Q: What does r2SCAN with HSE06 band edges give for the point defect N_O in Ag₂BiO₃ (Pnn2) (site 4c at 0.2 0.82 0.82, in equilibrium with the phases into which the crystal would decompose)?
A: The formation energy at the VBM for charge state +3 is 3.58 eV, the formation energy at the VBM for charge state +2 is 3.75 eV, the formation energy at the VBM for charge state +1 is 4.43 eV, the formation energy at the VBM for charge state 0 is 5.05 eV and the formation energy at the VBM for charge state -1 is 5.26 eV.

Task: estimate the r2SCAN with HSE06 band edges result for the point defect Li_Zn in ordered ZnTe₀.₅S₀.₅ (Cm) (site 2a at 0.74 0 0.2, in the growth that favours it most).
Answer: formation energy at the VBM for charge state 0 0.70 eV and formation energy at the VBM for charge state -1 0.74 eV